{"formula": "CaMg2As2", "sg": "P-3m1", "case": "at 1 GPa", "xc": "PBEsol", "lowest optical phonon at the zone centre (negative if imaginary) [cm⁻¹]": 113.2, "mean electronic relative permittivity": 9.139, "mean lattice thermal conductivity at 300 K [W/(m K)]": 6.428, "lattice thermal conductivity across the c axis at 300 K [W/(m K)]": 6.646, "lattice thermal conductivity along the c axis at 300 K [W/(m K)]": 5.992, "mean lattice thermal conductivity at 300 K with a single isotope of each element [W/(m K)]": 6.502}
{"formula": "alpha-Mg", "case": "+1% (0001) biaxial strain", "xc": "EAM (force field)", "lowest optical phonon at the zone centre (negative if imaginary) [cm⁻¹]": 114.5}
{"formula": "ScIn3O6", "sg": "Cm", "xc": "SevenNet-l3i5 (machine-learned potential)", "lowest optical phonon at the zone centre (negative if imaginary) [cm⁻¹]": 36.84}
{"formula": "fluorite-type CoSi2", "sg": "#225", "case": "uniaxially strained by -1% along [111]", "xc": "PET-MAD-S 1.6 (machine-learned potential)", "lowest optical phonon at the zone centre (negative if imaginary) [cm⁻¹]": 301.4}